| Crystal | Method | Remark | Work of separation [J m-2] |
|---|---|---|---|
| tetragonal Nb₃Si₂(110)/orthorhombic Sb₂S₃(100) stack | r2SCAN+rVV10 | this method failed a lab check: work of separation | 2.49 |